r²SCAN+rVV10 with HSE06 band edges predicts that a HfN(100)/Lu2Si2O7(010) stack (remark: this method failed a lab check: a barrier's change between two metals on one substrate) has an electron Schottky barrier of 1.20 eV and a hole Schottky barrier of 5.53 eV. r²SCAN with hybrid band edges gives 1L-WSe2 covered by Ga2Si2O7 (remark: a learned potential made the glass; this method failed its lab check) a conduction band offset (CBO, Ga2Si2O7 minus WSe2) of 0.275 eV and a valence band offset (VBO, barrier for holes from WSe2 into Ga2Si2O7) of 4.80 eV. r²SCAN+rVV10 with HSE06 band edges predicts that a Sc3InN(110)/As2Se3(010) stack (remark: this method failed a lab check: a barrier's change between two metals on one substrate) has an electron Schottky barrier of 1.64 eV and a hole Schottky barrier of 0.324 eV. r²SCAN with HSE06 band edges predicts that a TaPd2/GaSb(110) Schottky contact (remark: this method failed its lab check) has an electron Schottky barrier of 0.35 eV and a hole Schottky barrier of 0.19 eV.